First-principles data

compound & symmetry & theory & remark & total spin moment per formula unit [μB] \\
\hline
BaHgSiTe$_4$ & I222 & r2SCAN & - & 0.00 \\
magnesium tin fluoride (Mg$_7$Sn$_9$F$_{48}$) & R$\bar{3}$ & r2SCAN & - & 0.00 \\
lanthanum iron carbide (LaFeC$_2$) & Cc & PBEsol & other calculations of this phase find no net moment & 0.89 \\
lanthanum cobalt boride (LaCo$_4$B) & P6/mmm & r2SCAN & - & 4.3 \\
VBr2 & P-3m1 & LDA+U & other calculations of this phase find no net moment & 3.0 \\
strontium lead manganese oxide (Sr$_6$Pb$_7$Mn$_{13}$O$_{39}$) & P1 & HSE06 & the magnetic order is undecided & 3.00 \\
C6H6O8N4 & P-1 & r2SCAN+rVV10 & - & 0.00 \\
SbAs & Pnma & r2SCAN+rVV10 & - & 0.00 \\
lanthanum aluminum nitride (La$_4$AlN$_3$) & P4/nmm & r2SCAN & - & 0.00 \\
rock-salt TmAs & Fm$\bar{3}$m & LDA & other calculations of this phase find no net moment & 1.72 \\
cesium osmium chloride (CsOsCl$_3$) & P6$_3$/mmc & r2SCAN & - & 0.00 \\
BaB$_2$VO$_6$ & R$\bar{3}$ & PBE+U & - & 1.0 \\